Simulation summary

MgCd4O5 [P3m1], (01-11) surface by DFT-r2SCAN (remark: may be polar) -> surface energy per unit area 1.0 J m-2
cubic CdS(110) deposited on orthorhombic LaScO3(001) by r2SCAN+rVV10 with HSE06 band edges -> VBO (film relative to the substrate) 0.82 eV, CBO (film relative to the substrate) -2.91 eV
Al2PtPd8 [C2/m, monoclinic] by DFT-r2SCAN (remark: metallic, and in good metals electrons carry most of the heat) -> ratio of bulk to shear moduli (K/G) 3.48, vl 4.73 km/s, shear sound velocity 2.16 km/s, vm 2.43 km/s, Debye temperature θD 296 K, minimum lattice thermal conductivity 0.84 W/(m K)
SrRu2Ge2B [P4/mmm] by DFT-r2SCAN -> calculated VBM–CBM gap 0.0 eV
Sn2ZnMgAs4 [I-4, tetragonal] by r2SCAN+rVV10 with HSE06 band edges -> p-type doping limit above the VBM 0.27 eV, depth of the n-type pinning level below EC -0.30 eV
Mn2Y2O7(211) [Fd-3m, cubic], outermost layer a half-occupied layer of YMn, subsurface 2 O, from the bulk band edges by r2SCAN+U -> surface ionisation energy 6.2 eV
β-GaNaO2, point defect O_i, in the growth environment that most promotes this defect by r2SCAN with HSE06 band edges -> defect formation energy ΔHD,q (q = +1, EF = EV) 1.50 eV, defect formation energy ΔHD,q (q = 0, EF = EV) 2.52 eV, defect formation energy ΔHD,q (q = -1, EF = EV) 5.84 eV, defect formation energy ΔHD,q (q = -2, EF = EV) 9.42 eV
In2CuPd4La [R-3m, rhombohedral], La 3d photoelectron line, reference: fcc lanthanum, in space group 225 by DFT-r2SCAN -> initial-state contribution to the core-level shift 0.04 eV
Bi2TaNbO8 [P2/c] by DFT-r2SCAN -> heat of formation -2.2 eV/atom
CuCo4Sr2Sb3 [P-4m2, tetragonal], at the lattice parameters of Sr2Rh4CuSb3 by DFT-r2SCAN -> D(E) averaged from about 0.2 eV below to about 0.2 eV above EF 0.566 states/eV per atom, spin polarisation in the vicinity of the Fermi level -36.75 %, maximum spin magnetic moment on a single atom 1.836 Bohr magnetons
Ag2BaGeTe3S [P1, triclinic], hole carriers by HSE06 with spin–orbit coupling -> peak relaxation-time-normalized power factor at 300 K 3.1 ×10¹⁰ W/(m K² s), peak relaxation-time-normalized power factor at 600 K 8.3 ×10¹⁰ W/(m K² s), peak relaxation-time-normalized power factor at 900 K 15 ×10¹⁰ W/(m K² s)
InPd3Mg2 [P-3m1, trigonal] by DFT-r2SCAN -> heat of formation -0.7 eV/atom
wolframite-type InVO4 [P2/c] by DFT-r2SCAN -> a-axis lattice constant 4.738 Å, unit-cell parameter b 5.631 Å, lattice parameter c 4.942 Å, mass density 5.792 g/cm³, average nearest-neighbor distance ⟨dNN⟩ 1.832 Å, lattice angle β of the conventional cell 92.15 deg; vs observed: InVO4 (phase not stated): density = 4.61 g/cm³ (crystalline phase)
C6H7O2P [Pna21, orthorhombic] by DFT-HSE06 -> calculated VBM–CBM gap 5.0 eV
CuNi2Co3 [P4/mmm] by PBEsol+SOC -> total magnetic moment per atom 1.0 μB per atom
ScMgPdGa [F-43m] by DFT-r2SCAN -> real part of the dielectric function at 633 nm -4.7, imaginary part of the dielectric function at 633 nm 7.6
V3Ta3N10 [Amm2, orthorhombic], biaxial ε∥ = +1%, (001) plane by DFT-HSE06 -> calculated VBM–CBM gap 1.4 eV
SrAl2Te4 [P4/nbm] by PET-OMat-S (machine-learned potential) -> volume 34 A^3/atom
Pt2Ni3Fe3 [Pmmm, orthorhombic] by DFT-HSE06 -> calculated VBM–CBM gap 0.0 eV
BiHgAs [R3m, rhombohedral] by rev-vdW-DF2 -> heat of formation 0.1 eV/atom
SnVSe3Te [Cm, monoclinic] by HSE06+D3(BJ) -> calculated VBM–CBM gap 0.0 eV
orthorhombic TaBiO4, point defect Sm_Bi, in the growth environment that most promotes this defect by r2SCAN with HSE06 band edges -> formation energy with the Fermi level at midgap 0.85 eV
Al5Y3O12 [Ia-3d, cubic], interstitial Mo (Mo_i) diffusion, garnet, charge state +2, unpaired electrons: 2 by DFT-r2SCAN -> energy barrier for three-dimensional migration 1.07 eV
Ga8Ag2Pt [C2/m, monoclinic] by DFT-r2SCAN -> D(EF) with spin-orbit interaction 0.28 per eV per atom